Calculated properties

compound  space group  case  functional  result
Th3Co3Sb4  I-43d, #220  -  PBEsol+DMFT at 600 K with a fixed double counting  magnetic-ion contribution to the states at the poorer edge of the DMFT gap (0 if there is no gap or a wide band sets it) 0.0 %
Rh2CoSn  I4/mmm  double counting: fixed, kelvin: 600  PBEsol+DMFT at 600 K with a fixed double counting  magnetic-ion contribution to the states at the poorer edge of the DMFT gap (0 if there is no gap or a wide band sets it) 0.0 %; average long-lived magnetic moment of the Co atoms from DMFT 1.9 μ_B
TiCo2Zn  Fm-3m, #225  double counting: fixed, kelvin: 600  PBEsol+DMFT at 600 K with a fixed double counting  magnetic-ion contribution to the states at the poorer edge of the DMFT gap (0 if there is no gap or a wide band sets it) 0.0 %
Mn3IrH  P63/mmc, #194  double counting: fixed, kelvin: 600  PBEsol+DMFT at 600 K with a fixed double counting  magnetic-ion contribution to the states at the poorer edge of the DMFT gap (0 if there is no gap or a wide band sets it) 0.0 %
MnNbO4  P-1, #2  double counting: following, kelvin: 600  PBEsol+DMFT at 600 K  magnetic-ion contribution to the states at the poorer edge of the DMFT gap (0 if there is no gap or a wide band sets it) 55 %
LuCo3Be2  P6/mmm, #191  -  PBEsol+DMFT at 600 K with a fixed double counting  magnetic-ion contribution to the states at the poorer edge of the DMFT gap (0 if there is no gap or a wide band sets it) 0.0 %; average long-lived magnetic moment of the Co atoms from DMFT 0.4 μ_B
BaCoN  Cmcm, #63  double counting: following, kelvin: 600  PBEsol+DMFT at 600 K  magnetic-ion contribution to the states at the poorer edge of the DMFT gap (0 if there is no gap or a wide band sets it) 0.0 %
Ni2PtO4  Cmmm  double counting: following, kelvin: 600  PBEsol+DMFT at 600 K  magnetic-ion contribution to the states at the poorer edge of the DMFT gap (0 if there is no gap or a wide band sets it) 0.0 %